Calculated properties

- La2Bi4O9 (space group C2): r2SCAN with spin–orbit coupling σ/τ at zero doping and T = 900 K 8.2e-05 ×10¹⁸ per Ω m s
- CaYAgSe3 (space group P2_1/m): HSE06 with spin–orbit coupling σ/τ at zero doping and T = 900 K 0.00054 ×10¹⁸ per Ω m s
- Ga2GeS (space group I-42d): r2SCAN with spin–orbit coupling (remark: The undoped crystal's own electrons and holes change the coefficient by 10 μV/K or more up to 10¹⁸ per cm³ at 900 K, and the second set's often at heavier doping and lower temperature too. Those values hang on the gap, and on giving electrons and holes the same relaxation time. r2SCAN usually makes a gap too narrow. HSE06 gives these bands a gap of 1.54 eV) σ/τ at zero doping and T = 900 K 0.0068 ×10¹⁸ per Ω m s
- Bi2MgTe4 (space group R-3m): HSE06 with spin–orbit coupling relaxation-time-normalized electrical conductivity of the undoped crystal parallel to the a axis at 300 K 0.039 ×10¹⁸ per Ω m s, relaxation-time-normalized electrical conductivity of the undoped crystal parallel to the a axis at 600 K 0.50 ×10¹⁸ per Ω m s, relaxation-time-normalized electrical conductivity of the undoped crystal parallel to the a axis at 900 K 1.5 ×10¹⁸ per Ω m s, σcc/τ at zero doping and T = 300 K 0.0063 ×10¹⁸ per Ω m s, σcc/τ at zero doping and T = 600 K 0.071 ×10¹⁸ per Ω m s, σcc/τ at zero doping and T = 900 K 0.20 ×10¹⁸ per Ω m s
- BaWN3 (space group C2/m): r2SCAN with spin–orbit coupling (remark: The undoped crystal's own electrons and holes change the coefficient by 10 μV/K or more up to 10¹⁸ per cm³ at 900 K, and the second set's often at heavier doping and lower temperature too. Those values hang on the gap, and on giving electrons and holes the same relaxation time. r2SCAN usually makes a gap too narrow. HSE06 gives these bands a gap of 2.02 eV) intrinsic conductivity normalised by the scattering time τ along the axis of highest σ at 900 K 0.0047 ×10¹⁸ per Ω m s, undoped electrical conductivity normalised by relaxation time τ (second principal axis, 900 K) 0.0025 ×10¹⁸ per Ω m s, smallest principal value of intrinsic σ/τ at 900 K 0.0012 ×10¹⁸ per Ω m s
- P (space group P-3m1): HSE06 with spin–orbit coupling relaxation-time-normalized electrical conductivity of the undoped crystal parallel to the a axis at 600 K 0.0070 ×10¹⁸ per Ω m s, relaxation-time-normalized electrical conductivity of the undoped crystal parallel to the a axis at 900 K 0.16 ×10¹⁸ per Ω m s, σcc/τ at zero doping and T = 600 K 0.0090 ×10¹⁸ per Ω m s, σcc/τ at zero doping and T = 900 K 0.21 ×10¹⁸ per Ω m s
- RbMo3Se3 (space group P63/m): r2SCAN with spin–orbit coupling (remark: The undoped crystal's own electrons and holes change the coefficient by 10 μV/K or more up to 10²⁰ per cm³ at 300 K, up to 10²⁰ at 600 K and up to 10²⁰ at 900 K, and the second set's often at heavier doping and lower temperature too. Those values, of which some even have their sign reversed, hang on the gap, and on giving electrons and holes the same relaxation time. r2SCAN can close a real gap. HSE06 gives these bands no gap) relaxation-time-normalized electrical conductivity of the undoped crystal parallel to the a axis at 300 K 0.014 ×10¹⁸ per Ω m s, relaxation-time-normalized electrical conductivity of the undoped crystal parallel to the a axis at 600 K 0.025 ×10¹⁸ per Ω m s, relaxation-time-normalized electrical conductivity of the undoped crystal parallel to the a axis at 900 K 0.053 ×10¹⁸ per Ω m s, σcc/τ at zero doping and T = 300 K 160 ×10¹⁸ per Ω m s, σcc/τ at zero doping and T = 600 K 190 ×10¹⁸ per Ω m s, σcc/τ at zero doping and T = 900 K 190 ×10¹⁸ per Ω m s
- LaAs2P3 (space group P2_1/m): HSE06 with spin–orbit coupling intrinsic conductivity normalised by the scattering time τ along the axis of highest σ at 300 K 0.39 ×10¹⁸ per Ω m s, intrinsic conductivity normalised by the scattering time τ along the axis of highest σ at 600 K 2.7 ×10¹⁸ per Ω m s, intrinsic conductivity normalised by the scattering time τ along the axis of highest σ at 900 K 6.5 ×10¹⁸ per Ω m s, undoped electrical conductivity normalised by relaxation time τ (second principal axis, 300 K) 0.39 ×10¹⁸ per Ω m s, undoped electrical conductivity normalised by relaxation time τ (second principal axis, 600 K) 2.6 ×10¹⁸ per Ω m s, undoped electrical conductivity normalised by relaxation time τ (second principal axis, 900 K) 6.4 ×10¹⁸ per Ω m s
- orthorhombic antiperovskite Ca3SiO (space group Pnma): HSE06 with spin–orbit coupling σcc/τ at zero doping and T = 300 K 8.7e-06 ×10¹⁸ per Ω m s, σcc/τ at zero doping and T = 600 K 0.013 ×10¹⁸ per Ω m s, σcc/τ at zero doping and T = 900 K 0.18 ×10¹⁸ per Ω m s
- Cu2BeSiTe4 (space group I-42m): r2SCAN with spin–orbit coupling (remark: The undoped crystal's own electrons and holes change the coefficient by 10 μV/K or more up to 10¹⁸ per cm³ at 300 K, up to 10¹⁹ at 600 K and up to 10²⁰ at 900 K, and the second set's often at heavier doping and lower temperature too. Those values, of which some even have their sign reversed, hang on the gap, and on giving electrons and holes the same relaxation time. r2SCAN usually makes a gap too narrow. HSE06 gives these bands a gap of 0.64 eV) relaxation-time-normalized electrical conductivity of the undoped crystal parallel to the a axis at 300 K 0.045 ×10¹⁸ per Ω m s, relaxation-time-normalized electrical conductivity of the undoped crystal parallel to the a axis at 600 K 0.65 ×10¹⁸ per Ω m s, relaxation-time-normalized electrical conductivity of the undoped crystal parallel to the a axis at 900 K 2.3 ×10¹⁸ per Ω m s, σcc/τ at zero doping and T = 300 K 0.028 ×10¹⁸ per Ω m s, σcc/τ at zero doping and T = 600 K 0.42 ×10¹⁸ per Ω m s, σcc/τ at zero doping and T = 900 K 1.4 ×10¹⁸ per Ω m s
- tetragonal AgO: HSE06 with spin–orbit coupling σ/τ at zero doping and T = 600 K 0.0031 ×10¹⁸ per Ω m s, σ/τ at zero doping and T = 900 K 0.095 ×10¹⁸ per Ω m s
- Ge5SeS4 (space group C2/m): r2SCAN with spin–orbit coupling (remark: The undoped crystal's own electrons and holes change the coefficient by 10 μV/K or more up to 10¹⁸ per cm³ at 300 K, up to 10¹⁹ at 600 K and up to 10¹⁹ at 900 K, and the second set's often at heavier doping and lower temperature too. Those values hang on the gap, and on giving electrons and holes the same relaxation time. r2SCAN usually makes a gap too narrow. HSE06 gives these bands a gap of 0.14 eV) smallest principal value of intrinsic σ/τ at 300 K 0.98 ×10¹⁸ per Ω m s, smallest principal value of intrinsic σ/τ at 600 K 3.5 ×10¹⁸ per Ω m s, smallest principal value of intrinsic σ/τ at 900 K 7.3 ×10¹⁸ per Ω m s
- CuScHfSe4 (space group Imma): HSE06 with spin–orbit coupling σcc/τ at zero doping and T = 300 K 9.4e-05 ×10¹⁸ per Ω m s, σcc/τ at zero doping and T = 600 K 0.026 ×10¹⁸ per Ω m s, σcc/τ at zero doping and T = 900 K 0.22 ×10¹⁸ per Ω m s